Calculated properties

According to r²SCAN+rVV10, Cd5I8 (P2/m) has a unit-cell volume (Z = 1) of 489.4 Å³.
According to PBEsol, CoFe (C2/m) has a unit cell volume (8 atoms) of 78.77 Å³.
According to r2SCAN, Y5Ni2Te (I4/mcm) has a unit-cell volume of 784.6 Å³ and a number of formula units Z of 4.
At the r²SCAN+U level, NiIn2O4 (P4_122) shows a unit cell volume (Z = 4) of 348.0 Å³.
According to optB88-vdW, Pb5STe4 (C2/m) has a conventional cell volume of 694.5 Å³ and a number of formula units Z of 2.
At the PBEsol level, SbB3N4 (Amm2) shows a cell volume of 190.3 Å³, a number of atoms in the cell of 16 and a volume per atom of 11.89 Å³.
At the r²SCAN+U level, Li2VO(P2O7) (P2_1/c) shows a volume of the conventional unit cell of 569.4 Å³, a number of formula units Z of 4 and a volume per atom of 10.95 Å³.
At the MS0 level, MgCu (Cmcm) shows a conventional cell volume (8 atoms) of 125.4 Å³ and a volume per atom of 15.68 Å³.
According to PBEsol, Al4Sb3As (R3m) has a unit cell volume (hexagonal axes) of 664.7 Å³ and a number of formula units Z of 3.
According to SevenNet-0 (machine-learned potential), NbSTe (F-43m) has a cell volume V of 1193 Å³ and a number of formula units Z of 16.
At the r2SCAN level, CdOsCl6 (R-3) shows a volume of the unit cell (hexagonal axes) of 556.9 Å³, a number of atoms in the cell of 24 and a volume per atom of 23.20 Å³.
According to r²SCAN+rVV10, NaSrBi6 (Fm-3m) has a volume of the conventional unit cell of 980.8 Å³ and a number of atoms in the cell of 32.
According to r2SCAN, K2NaLiBe2F8 (P-3m1) has a volume of the conventional unit cell of 172.1 Å³ and a number of formula units Z of 1.
At the PBEsol level, hcp Zn (P63/mmc) shows a cell volume V (2 atoms) of 27.92 Å³ and a volume per atom of 13.96 Å³.
According to r2SCAN, U2ZrO4Cl8 (P-1) has a cell volume V (Z = 1) of 390.8 Å³.
At the r2SCAN level, MnGa2S4 (manganese gallium sulfide) (Pm) shows a cell volume of 153.0 Å³ and a number of atoms in the cell of 7.